{"compound": "zincblende AlAs", "system": "external pressure of 6 GPa", "method": "PBEsol", "remark": "doubtful", "coefficient of linear expansion at room temperature averaged over the three principal axes [×10⁻⁶ K⁻¹]": 1.092, "experiment": "AlAs (F-43m) at ambient pressure: linear thermal expansion coefficient = 5.2 10⁻⁶/K (300 K)"}
{"compound": "Au3TaSe4", "space_group": "P-43m", "method": "PBEsol", "remark": "doubtful: two programs disagree under PBEsol", "coefficient of linear expansion at room temperature averaged over the three principal axes [×10⁻⁶ K⁻¹]": 8.479, "Grüneisen parameter at room temperature": 0.610}